Simulation summary

Formula & Space group & Functional & Result \\
\hline
SnReNi$_{2}$ & Fm-3m & SevenNet-l3i5 (machine-learned potential) & cell volume V 226.1 Å³; number of atoms in the cell 16; volume per atom 14.13 Å³ \\
disilicon dinitride oxide & Cmc2$_{1}$ & HSE06 & cell volume V (Z = 4) 237.6 Å³; volume per atom 11.88 Å³ \\
bismuth tungsten oxide & Pca2$_{1}$ & r²SCAN+rVV10 & cell volume V (36 atoms) 483.1 Å³; volume per atom 13.42 Å³ \\
VTi$_{2}$HfSi$_{4}$ & Pmm2 & PBEsol & cell volume V (8 atoms) 118.6 Å³ \\
MnCr2Se2S2 & F-43m & r2SCAN & cell volume V (56 atoms) 1118 Å³ \\
LaZnSn & P63/mmc & r²SCAN+rVV10 & cell volume V 310.8 Å³; number of formula units Z 4 \\
Ga$_{2}$PSb & P-4m2 & r2SCAN & cell volume V 97.27 Å³; number of formula units Z 1 \\
GeSi3 & P2/m & PBEsol & cell volume V 164.7 Å³; number of formula units Z 2 \\
CuPS$_{3}$ & P4$_{2}$/mnm & r2SCAN & cell volume V (20 atoms) 421.6 Å³; volume per atom 21.08 Å³ \\
TaRu5Si4 & P4/mmm & rMS-RPBEl & cell volume V 130.1 Å³; number of atoms in the cell 10 \\
NbYP$_{2}$ & R-3m & PBEsol & cell volume V (hexagonal axes, 12 atoms) 220.1 Å³ \\
Cu$_{2}$P & P4/nmm & PET-MAD-S 1.6 (machine-learned potential) & cell volume V 76.18 Å³; number of atoms in the cell 6; volume per atom 12.70 Å³ \\
InLaBa$_{2}$O$_{5}$ & Ima2 & r2SCAN & cell volume V 689.4 Å³; number of atoms in the cell 36 \\
galena (lead sulphide) & - & r2SCAN & cell volume V (8 atoms) 213.7 Å³ \\
Zn$_{5}$IrNi$_{6}$ & Immm & r2SCAN & cell volume V (Z = 2) 282.2 Å³; volume per atom 11.76 Å³ \\
Hg$_{2}$STe & P-4m2 & PET-OMAD-S+D3(BJ) (machine-learned potential) & cell volume V 115.1 Å³; number of atoms in the cell 4 \\